First-principles data

Crystal  Functional  Work of separation [J/m²]  Shortest distance across [Å]  Interface dipole [eV]
tetragonal Sr$_{2}$TiO$_{4}$(001) on top of tetragonal K$_{2}$HgO$_{2}$(001), fit 2  r2SCAN+rVV10  0.312  2.71  0.903